Calculated properties

When SiCl3At (Pmn21) is calculated with r2SCAN+D3(BJ), the conventional cell volume (10 atoms) is 339.6 Å³.
We ran GGA-PBE on Ba2SnRuO6 (P4/mmm) (remark: doubtful) and found that its cell volume V (Z = 1) is 141.8 Å³.
When Pr2Zr2O5S2 (I4/mmm) is calculated with r²SCAN (remark: doubtful: the cell isn't fully relaxed), the conventional cell volume is 386.8 Å³ and the number of atoms in the cell is 22.
When InBi (P63mc) is calculated with r2SCAN+D3(BJ), the unit-cell volume is 151.1 Å³, the number of formula units Z is 2 and the volume per atom is 37.78 Å³.
When Au is calculated with GGA-PBEsol, the unit cell volume is 67.97 Å³ and the number of atoms in the cell is 4.
When CdI2-type VCl2 (P-3m1) is calculated with PET-OMATPES (a learned potential that was trained on r2SCAN), at its own relaxed structure and not DFT's, the volume of the conventional unit cell is 69.72 Å³ and the number of formula units Z is 1.
We ran GGA-PBEsol on LaScO3 (R-3) and found that its unit cell volume (hexagonal axes, 30 atoms) is 421.7 Å³.
When Rh2ZnAl (P4/mmm) is calculated with AM05, the unit-cell volume (4 atoms) is 52.30 Å³.
When Sr2RuSnO6 (P4/mbm) is calculated with GGA-PBEsol, the conventional cell volume is 250.9 Å³ and the number of atoms in the cell is 20.
When VCuIn2 (P4/mmm) is calculated with PET-OMat-S (machine-learned potential), the volume of the conventional unit cell (4 atoms) is 69.40 Å³.
When Sn4CdSeTe4 (R3m) is calculated with SevenNet-0 (machine-learned potential), the cell volume (hexagonal axes, 30 atoms) is 925.0 Å³.
We ran GGA-PBEsol on BaPd2GaSb (P4/nmm) and found that its unit cell volume is 221.4 Å³ and its number of atoms in the cell is 10.
When In4AlBi3Sb2 (C2) is calculated with SevenNet-0 (machine-learned potential), the cell volume V (20 atoms) is 748.8 Å³ and the volume per atom is 37.44 Å³.
When L12 TiAl3 is calculated with r²SCAN, the conventional cell volume (4 atoms) is 61.92 Å³.
We ran MS2 on rock-salt AgBr and found that its unit cell volume is 190.7 Å³ and its number of formula units Z is 4.
When Zn3InGaO6 (R3m) is calculated with r²SCAN, the volume of the unit cell (hexagonal axes, 33 atoms) is 387.4 Å³ and the volume per atom is 11.74 Å³.